DFT results

According to MACE-MPA-0 (machine-learned potential), Ag2P2Se7 [C2/m] has a volume of the conventional unit cell (22 atoms) of 592.0 Å³.